Simulation summary

formula  symmetry  system  method  energy of cleavage [J/m2]
zinc chloride  No. 137  freestanding sheet, 3 layers  PBE+D3(BJ)  0.20
HfSTe  No. 156  freestanding sheet, 3 layers  rev-vdW-DF2  0.40
gallium(II) sulfide  No. 160  freestanding sheet, 3 layers  PBE+D3(BJ)  0.31
InGaSe<sub>2</sub>  No. 6  freestanding sheet, 1 layer  PBE+D3(BJ)  0.31
graphite (carbon)  No. 194  freestanding sheet, 1 layer  r2SCAN+rVV10  0.36
TaAsCl  No. 160  freestanding sheet, 1 layer  rev-vdW-DF2  0.45
Hf<sub>2</sub>ZrS<sub>6</sub>  No. 12  freestanding sheet, 2 layers  PET-OMat-S+D3(BJ) (machine-learned potential)  0.43
antimony phosphide  No. 39  freestanding sheet, 2 layers  PBE+D3(BJ)  0.76